DFT results

formula	symmetry	method	result
NaLuS2	R-3m	MS2	unit cell volume (hexagonal axes) 255.8 Å³; number of formula units Z 3
Mo₂C₈O₂NCl₄	Amm2, orthorhombic	GGA-PBEsol	unit cell volume (68 atoms) 1008 Å³; volume per atom 14.82 Å³
Li₃BiZn₂O₆	P3₁12, trigonal	r2SCAN+rVV10	unit cell volume 357.1 Å³; number of atoms in the cell 36; volume per atom 9.920 Å³
LiRhPtBi	F4̄3m, cubic	GGA-PBE	unit cell volume (Z = 4) 273.1 Å³; volume per atom 17.07 Å³